At the r²SCAN level, CeThPt6 (P4/mmm) shows a formation energy of -1.1 eV/atom.
According to r²SCAN+rVV10, YZr2Te3 (P63/mmc) has a formation energy of -1.2 eV/atom.
According to r²SCAN+D3(BJ)-ATM, monoclinic MgCdSnSeS2 (Cm, No. 8) has a formation energy of -0.9 eV/atom.
At the r²SCAN level, monoclinic intermetallic Ba8Pt2Ag3 (C2/m, No. 12) shows a formation energy of -0.4 eV/atom.
According to r²SCAN, rhombohedral KBe2(BO3)F2 (R32, No. 155) has a formation energy of -3.0 eV/atom.
According to r²SCAN, UReB4 (Pbam) has a formation energy of -0.6 eV/atom.
According to r²SCAN, Ba4InIr3O12 (C2/m) has a formation energy of -2.0 eV/atom.
At the r²SCAN level, tetragonal Ac2HfO2N2 (I4/mmm, No. 139) shows a formation energy of -2.6 eV/atom.
At the r²SCAN level, rhombohedral potassium barium lead oxide K2BaPb3O8 (R3m, No. 160) shows a formation energy of -1.4 eV/atom.
At the r²SCAN level, tetragonal intermetallic LaCu2Al2 (I4/mmm, No. 139) shows a formation energy of -0.4 eV/atom.
According to r²SCAN, rhombohedral Th4P3S (R-3m, No. 166) has a formation energy of -1.8 eV/atom.
According to GGA-PBE, tetragonal CsAuBr3 perovskite has a formation energy of -0.9 eV/atom.